With r²SCAN, we obtain for Zr<sub>5</sub>Zn<sub>4</sub>In (P4/mmm) a mean Bader atomic volume of zirconium of 17.3 Å^3, a mean Bader atomic volume of zinc of 19.7 Å^3 and a mean Bader atomic volume of indium of 25.7 Å^3. With r²SCAN, we obtain for HfRhPdPt (Pmmm) a ΔH<sub>f</sub> of -1.0 eV atom⁻¹. Calculations on AgCrGeS<sub>3</sub> (Cmcm) with r²SCAN yield a volume per atom of 20 Å3/atom. Calculations on Sr<sub>2</sub>CaP<sub>2</sub>O<sub>8</sub> (R-3m) with HSE06 yield a calculated bandgap of 7.4 eV. Calculations on Rb<sub>3</sub>Al<sub>2</sub>As<sub>3</sub> (P2<sub>1</sub>/m) with r2SCAN+rVV10 yield an electron effective mass m* of 0.34 m_e. Calculations on holes in tritin octafluoride (P2<sub>1</sub>/c) with r2SCAN + SOC yield a thermopower at 900 K for a doping level of 1e+18 cm⁻³ of 796 uV/K, a thermopower at 900 K for a doping level of 1e+19 cm⁻³ of 597 uV/K, a thermopower at 900 K for a doping level of 1e+20 cm⁻³ of 399 uV/K and a thermopower at 900 K for a doping level of 1e+21 cm⁻³ of 202 uV/K. With r²SCAN, we obtain for HfFeCoSi<sub>2</sub> (I-4m2) a spectral reflectance R(λ) at 450 nm of 42 %, a spectral reflectance R(λ) at 550 nm of 43 %, a spectral reflectance R(λ) at 633 nm of 47 % and a spectral reflectance R(λ) at 650 nm of 46 %. With r²SCAN, we obtain for a sheet of Cr2PdTe6 (P-31m) (2 layers) a work function φ of 5.2 eV. With r2SCAN+rVV10, we obtain for a film of iridium(001) on anatase-structured titanium dioxide (101) an interface spacing of 1.55 angstrom. With r²SCAN, we obtain for La<sub>2</sub>YZrP<sub>4</sub> (P2/m) a real part of the relative permittivity at 633 nm of 10 and an imaginary part of the dielectric function at 633 nm of 9.3. Calculations on the Al 2p core level of WAl<sub>4</sub> (Cm) (reference: aluminium, in space group 225) with r²SCAN yield a binding energy relative to the Fermi level of 72.15 eV, a binding energy shift ΔE<sub>B</sub> of -0.55 eV, an initial-state component of the XPS chemical shift of -0.80 eV and a BE shift due to core-hole screening of 0.25 eV. With r2SCAN with HSE06 band edges, we obtain for a vacancy on the oxygen sublattice (VO) in Sr<sub>6</sub>ZrO<sub>8</sub> (Fm-3m) (site 24e at 0.21 0 0, in the growth that favours it most) (remark: further charges may be stable) a defect formation energy of the +2 charge state for E<sub>F</sub> at the valence band edge of -6.06 eV, a defect formation energy of the +1 charge state for E<sub>F</sub> at the valence band edge of -3.33 eV and a defect formation energy of the 0 charge state for E<sub>F</sub> at the valence band edge of 0.85 eV.